DFT results

CuPd (R-3m) / r2SCAN meta-GGA / volume of the conventional unit cell (hexagonal axes) 80.18 Å³ / number of atoms in the cell 6
Cd3Mg3Se5Te (P3m1) / DFT (PBEsol) / volume of the conventional unit cell 338.5 Å³ / number of atoms in the cell 12
AsCrNi (P-62m) / DFT (PBE) / volume of the conventional unit cell (Z = 3) 121.2 Å³
Al3GaLa2 (Fmmm) / r2SCAN meta-GGA / volume of the conventional unit cell 1212 Å³ / number of formula units Z 8
Al3FeY (Pnma) / r2SCAN meta-GGA / volume of the conventional unit cell (Z = 4) 358.2 Å³ / volume per atom 17.91 Å³
BaK4P2 (R-3m) / r2SCAN+rVV10 / volume of the conventional unit cell (hexagonal axes) 681.5 Å³ / number of formula units Z 3 / volume per atom 32.45 Å³
antiperovskite NSbSr3 / PET-OMAD-S (machine-learned potential) / volume of the conventional unit cell (Z = 1) 135.1 Å³
Cu3LaPd2 (P6/mmm) / r2SCAN meta-GGA / volume of the conventional unit cell 99.78 Å³ / number of formula units Z 1
Hf2S (P63/mmc) / r2SCAN+rVV10 / volume of the conventional unit cell (6 atoms) 115.1 Å³
Ru7Sm (Fm-3m) / DFT (PBE) / volume of the conventional unit cell 487.4 Å³ / number of formula units Z 4
ordered In0.5Ga1.5Al2NP3 (Cm) / r2SCAN meta-GGA / volume of the conventional unit cell (32 atoms) 600.0 Å³ / volume per atom 18.75 Å³
TiPN3 (Cmcm) / r2SCAN meta-GGA / volume of the conventional unit cell (Z = 4) 184.2 Å³ / volume per atom 9.210 Å³
Cu4YZn2 (I4/mmm) / r2SCAN meta-GGA / volume of the conventional unit cell (14 atoms) 202.1 Å³ / volume per atom 14.43 Å³
GeSiTa2Ti2 (P4mm) / HSE06 hybrid DFT / volume of the conventional unit cell 94.58 Å³ / number of formula units Z 1 / volume per atom 15.76 Å³
Zn2SeS (Pmn21) / DFT (PBEsol) / volume of the conventional unit cell 165.7 Å³ / number of formula units Z 2
Bi6Ca5In2 (Pbam) / r2SCAN+rVV10 / volume of the conventional unit cell (Z = 2) 819.8 Å³
Ga2SeS (P-3m1) / DFT-LDA / volume of the conventional unit cell 177.6 Å³ / number of formula units Z 2
Sr7Au5 (C2/m) / r2SCAN meta-GGA / volume of the conventional unit cell (24 atoms) 839.8 Å³
Pt3S5Se (R3) / rVV10 / volume of the conventional unit cell (hexagonal axes, 27 atoms) 529.2 Å³
S6Ta3W (R3) / DFT (PBEsol) / volume of the conventional unit cell (hexagonal axes) 513.4 Å³ / number of atoms in the cell 30 / volume per atom 17.11 Å³
MnP-type AsFe / CHGNet 0.3.0 (machine-learned potential) / volume of the conventional unit cell 106.4 Å³ / number of formula units Z 4 / volume per atom 13.30 Å³
EuSnF7 (P21) / DFT (PBEsol) / volume of the conventional unit cell (18 atoms) 283.0 Å³
NaSScSe (P3m1) / HSE06 hybrid DFT / volume of the conventional unit cell 95.56 Å³ / number of formula units Z 1 / volume per atom 23.89 Å³
CrB-type BTa / DFT-LDA / volume of the conventional unit cell 87.02 Å³ / number of formula units Z 4
NiScSi2 (Cmcm) / r2SCAN meta-GGA / volume of the conventional unit cell (Z = 4) 224.5 Å³
K4LiReO6 (C2/m) / r2SCAN meta-GGA / volume of the conventional unit cell 361.0 Å³ / number of formula units Z 2 / volume per atom 15.04 Å³
GeOsSe (Pmn21) / r2SCAN+rVV10 / volume of the conventional unit cell 103.9 Å³ / number of formula units Z 2
CuKSc2Se4 (Cmcm) / r2SCAN meta-GGA / volume of the conventional unit cell 736.6 Å³ / number of formula units Z 4 / volume per atom 23.02 Å³
Lu2O2Se (P-3m1) / vdW-DF-cx / volume of the conventional unit cell (Z = 1) 80.70 Å³ / volume per atom 16.14 Å³
BaMnO3 (P6_3cm) / MACE-MPA-0 (machine-learned potential) / volume of the conventional unit cell (30 atoms) 438.3 Å³
As7Cu23PoS32Zn (P1) / r2SCANh / volume of the conventional unit cell 1183 Å³ / number of formula units Z 1 / volume per atom 18.49 Å³
AlLiSe2 (I-42d) / PET-OMat-S+D3(BJ) (machine-learned potential) / volume of the conventional unit cell 359.6 Å³ / number of atoms in the cell 16